Formula  Symmetry  Case  Method  Lowest q = 0 optical phonon frequency ν_opt (minus sign if imaginary) [cm⁻¹]
FeV3  #223  -2.25% biaxial strain in the (001) plane  PET-OMat-S (machine-learned potential)  184.0